DFT results

* NbVCl6 (I4/mmm): r²SCAN (remark: not the ground state) unit-cell volume (Z = 2) 461.1 Å³
* hexagonal KZnSb (P-6m2): r²SCAN unit-cell volume (Z = 1) 94.56 Å³
* Pd5Te (C2/m): GGA-PBEsol unit-cell volume (24 atoms) 377.9 Å³
* tetragonal RbNiAs (P4/nmm): r²SCAN unit-cell volume (Z = 2) 183.9 Å³
* tetragonal ordered Hf0.5Zr0.5B (P4/mmm): MACE-MPA-0 (machine-learned potential) unit-cell volume (4 atoms) 58.33 Å³, volume per atom 14.58 Å³
* rhombohedral BaSrHf2O6 (R3m): GGA-PBE (remark: doubtful) unit-cell volume (hexagonal axes) 433.9 Å³, number of formula units Z 3
* tetragonal TiRh4Zn2Ge (P4/mmm): GGA-PBEsol unit-cell volume (8 atoms) 107.4 Å³
* monoclinic Ga4Al3InAs6Sb2 (Cm): r²SCAN unit-cell volume 800.7 Å³, number of formula units Z 2
* Ir3NiGa2 (P-3m1): GGA-PBEsol unit-cell volume 79.48 Å³, number of formula units Z 1
* Ce3Ga3Ge2O10S3 (P-62c): HSE unit-cell volume (42 atoms) 659.0 Å³
* Rb2SeCl4Br2 (I4/mmm): r²SCAN unit-cell volume 543.3 Å³, number of formula units Z 2
* Na4InGa3Bi2Sb14 (Pm): r2SCAN+rVV10 unit-cell volume 744.2 Å³, number of formula units Z 1
* trigonal Hf2P2S (P-3m1): GGA-PBEsol unit-cell volume 88.04 Å³, number of atoms in the cell 5, volume per atom 17.61 Å³
* trigonal Zr2SiN3 (P-3m1): r²SCAN unit-cell volume (6 atoms) 63.44 Å³
* monoclinic Ti3Nb2Cr3N8 (Pm): SevenNet-0 (machine-learned potential) unit-cell volume (Z = 1) 156.8 Å³
* tetragonal Sm2Pt2Hg (P4/mbm): r²SCAN unit-cell volume (10 atoms) 228.2 Å³
* trigonal ZrMn2C2 (P-3m1): r²SCAN unit-cell volume 54.40 Å³, number of atoms in the cell 5, volume per atom 10.88 Å³
* cubic NbMo (Fd-3m): GGA-PBEsol unit-cell volume 260.2 Å³, number of atoms in the cell 16
* trigonal Al2BPAs2 (P3m1): r²SCAN unit-cell volume 114.8 Å³, number of atoms in the cell 6
* CsCl-type ZnRh: GGA-PBEsol unit-cell volume 26.47 Å³, number of atoms in the cell 2, volume per atom 13.23 Å³
* tetragonal KCd4Sb3 (P4/mmm): GGA-PBEsol unit-cell volume (8 atoms) 237.5 Å³, volume per atom 29.68 Å³
* rock-salt yttrium nitride (Fm-3m): WC unit-cell volume 114.2 Å³, number of formula units Z 4
* orthorhombic ZrTiSi3 (Cmmm): PET-OMat-S (machine-learned potential) unit-cell volume 345.2 Å³, number of formula units Z 4
* cubic AuRh7 (Fm-3m): BLYP unit-cell volume 494.6 Å³, number of atoms in the cell 32
* NiZnSn (F-43m): r²SCAN unit-cell volume 203.3 Å³, number of atoms in the cell 12
* triclinic Zr13Ni3Cu17Al (P1): r²SCAN unit-cell volume 533.5 Å³, number of atoms in the cell 34
* rhombohedral Pb2MgSn2Te5 (R-3m): PET-OMat-S (machine-learned potential) unit-cell volume (hexagonal axes, 30 atoms) 982.1 Å³
* Li5Fe3O8 (P1): r2SCAN+U unit-cell volume (16 atoms) 138.7 Å³, volume per atom 8.670 Å³
* cubic CuSn (Pm-3m): RPBE unit-cell volume 39.57 Å³, number of formula units Z 1
* hexagonal sodium phosphide (P6_3/mmc): r2SCANh unit-cell volume 184.1 Å³, number of formula units Z 2
* 4H-tin disulfide: DFT-LDA unit-cell volume 129.2 Å³, number of formula units Z 2
* hexagonal ordered MoS0.5Se1.5 (P-6m2): MACE-MPA-0+D3(BJ) (machine-learned potential) unit-cell volume 235.0 Å³, number of atoms in the cell 12